PET-OMat-S (machine-learned potential) gives CdHg5S6 (Pm) a volume of the unit cell (12 atoms) of 322.0 Å³.
LDA predicts that 1T-HfS2 (P-3m1) has a volume of the unit cell (Z = 1) of 62.08 Å³ and a volume per atom of 20.69 Å³.
r2SCAN+rVV10 gives α-Mg2SiO4 a volume of the unit cell (Z = 4) of 286.7 Å³.
r2SCAN gives LuGaO (Pc) a volume of the unit cell (Z = 24) of 1132 Å³.
PBEsol gives Sc8Co6GaGe (I4/mmm) a volume of the unit cell of 495.1 Å³ and a number of atoms in the cell of 32.
PBEsol predicts that ordered Au2Ga0.4Al6.6N7 (P3m1) has a volume of the unit cell of 912.8 Å³ and a number of atoms in the cell of 80.
HISS predicts that Cd3Sn3BiAs2Sb3 (Cm) has a volume of the unit cell of 781.6 Å³ and a number of formula units Z of 2.
PET-MAD-S 1.6 (machine-learned potential) predicts that ZrTiSi2 (P21/m) has a volume of the unit cell of 130.6 Å³ and a number of atoms in the cell of 8.